DFT results

C₁₂H₁₂BN₈O₄PbRe (space group P1̄, triclinic) | r2SCAN+rVV10 | bulk over shear modulus: 2.10 | longitudinal sound speed: 3.00 km/s | transverse sound speed: 1.62 km/s | mean sound speed: 1.81 km/s | Debye temperature: 243 K | minimum lattice thermal conductivity: 0.71 W/(m K)
V₃Mn₂Co (space group P4/mmm, tetragonal) | DFT-r2SCAN | density: 7.08 g/cm³
CdZn₂S₃ (space group P3m1, trigonal) | DFT-PBEsol (remark: without LO-TO splitting) | highest zone-center phonon: 339 cm⁻¹
As₂S₂Se (space group R3m, rhombohedral), -1% biaxial strain in the (0001) plane | r2SCAN+D3(BJ) | volume: 20.8 Å³ per atom
hexagonal silver nickelate (space group P6₃/mmc, hexagonal) | r2SCAN+U | formation energy: -0.76 eV per atom
MnSc₃S₆ (space group R3, rhombohedral) | DFT-r2SCAN | site moments (Mn): 3.81 μB
TiCr₅ (space group C2/m, monoclinic), -0.8% biaxial strain in the (010) plane | MACE-MPA-0 (machine-learned potential) | lowest optical phonon at the zone centre (negative if imaginary): 171.3 cm⁻¹
Ag₆RuF₁₂ (space group R3̄, rhombohedral) | DFT-r2SCAN | nearest neighbours (Ru–F): 1.91 Å | nearest neighbours (Ag–F): 2.18 Å
EuUTe₄ (space group Imm2, orthorhombic) | r2SCAN+rVV10 | sizes of spin moments (with spin-orbit coupling, Eu): 6.67 μB | sizes of spin moments (with spin-orbit coupling, U): 1.94 μB
CaAgIn6 (space group Cmmm) | DFT-r2SCAN | colour CIELAB (L*): 93 | colour CIELAB (a*): 0.00 | colour CIELAB (b*): 1 | colour CIELAB (C*): 1
gahnite (zinc aluminate), Br_O defect, 1 in 16 | MACE-MPA-0 (machine-learned potential) | substitution energy: 5.59 eV
Nb₅SnGe₂ (space group I4/mcm, tetragonal) | DFT-r2SCAN | mean Bader charge (Nb): 0.70 e | mean Bader charge (Sn): -1.15 e | mean Bader charge (Ge): -1.18 e
Sc₄Mg₃In (space group R3̄m, rhombohedral) | DFT-r2SCAN | states at the Fermi level per eV per atom of its element (Sc 3d): 1.59 | states at the Fermi level per eV per atom of its element (In 5s): 0.004 | states at the Fermi level per eV per atom of its element (In 5p): 0.18
Au₃VSe₄ (space group P4̄3m, cubic) | DFT-PBEsol | formation energy: -0.22 eV per atom
ScMgIr (space group I4mm, tetragonal) | DFT-r2SCAN | plasmonic quality −ε1/ε2 at 633 nm: 0.04 | sunlight absorbed by an opaque piece: 44 % | daylight through a 10 nm film: 34 % | width of hyperbolic range: 0.00 eV | mean interband ε2 from 800 to 2500 nm: 49
K4IrO4 (space group C2/m), at 300 K | DFT-r2SCAN | lattice thermal conductivity within one 100 nm grain (a): 1.1 W/(m K) | lattice thermal conductivity within one 100 nm grain (b): 1.6 W/(m K) | lattice thermal conductivity within one 100 nm grain (c): 1.3 W/(m K)